r2SCAN run on lead metaborate [Pccn, No. 56] finished: volume of the conventional unit cell (56 atoms) = 677.0 Å³
MACE-MPA-0 (machine-learned potential) run on AlAu8 [C2/m, No. 12] finished: unit-cell volume (18 atoms) = 319.6 Å³